Simulation summary

| Crystal | Space group | Theory | Result |
|---|---|---|---|
| Ba₃Pd₃Cu intermetallic | C2/m | PBEsol | cell volume (28 atoms) 744.3 Å³; volume per atom 26.58 Å³ |
| SbB₂O₃F₃ | P1̄ | r2SCAN+rVV10 | cell volume (18 atoms) 215.6 Å³ |
| Ce₆CoSn₂ intermetallic | P6̄2m | PBEsol | cell volume 220.7 Å³; number of atoms in the cell 9; volume per atom 24.53 Å³ |
| TiZrBCAs | P3̄m1 | r²SCAN | cell volume 144.8 Å³; number of formula units Z 2 |
| hafnium manganese boride (HfMn₁₁B) | P1 | r²SCAN | cell volume 173.3 Å³; number of formula units Z 1 |
| cadmium mercury magnesium selenide (CdHg₃MgSe₅) | Imm2 | PBEsol | cell volume 565.2 Å³; number of formula units Z 2 |
| Ag₄Al₃ intermetallic | R3m | r2SCAN+D3(BJ) | cell volume (hexagonal axes) 341.2 Å³; number of atoms in the cell 21 |
| titanium indium selenide (Ti₆In₂Se) | Fm3̄m | PBEsol | cell volume (Z = 4) 659.9 Å³ |